SevenNet-0 (machine-learned potential) predicts that TiCo5 (space group Cmmm) has a unit-cell volume of 135.4 Å³, a number of formula units Z of 2 and a volume per atom of 11.28 Å³.
PET-OMat-S (machine-learned potential) predicts that AlLaZn3 (space group I4mm, No. 107) has a unit-cell volume (Z = 2) of 201.4 Å³.